Calculated properties

K4Ba4Hg4Bi3Sb [P-43m] | GGA-PBEsol | volume of the conventional unit cell: 560.0 Å³ | number of formula units Z: 1 | volume per atom: 35.00 Å³